First-principles data

Q: What does r2SCAN+rVV10 give for rhombohedral K8I3BrCl4 (No. 166)?
A: The field gradient Vzz (I) is 4.54 ×10²¹ V/m², the field gradient's asymmetry (I) is 0.46, the quadrupole coupling size (I) is 75.5 MHz, the highest NQR line (I) is 21.8 MHz, the field gradient Vzz (Br) is 3.46 ×10²¹ V/m² and the field gradient's asymmetry (Br) is 0.00.

Task: estimate the DFT (r2SCAN) result for monoclinic Ni2BaSb2 (No. 12).
Answer: states at the Fermi level per eV per atom of its element (Ba 5d) 0.52, states at the Fermi level per eV per atom of its element (Ni 3d) 0.72, states at the Fermi level per eV per atom of its element (Sb 5s) 0.033 and states at the Fermi level per eV per atom of its element (Sb 5p) 0.49

Q: What does DFT (r2SCAN) give for monoclinic Ta2SnMg2O8 (No. 15)?
A: The density is 6.71 g/cm³.

Task: estimate the DFT (r2SCAN) result for tetragonal dizirconium trioxide (Zr2O3) (No. 115).
Answer: lowest plasma frequency of any direction 1.56 eV, highest plasma frequency of any direction 2.27 eV, plasma frequency along a 2.27 eV, plasma frequency along b 2.27 eV, plasma frequency along c 1.56 eV and root-mean-square Fermi velocity 3.69 10⁵ m/s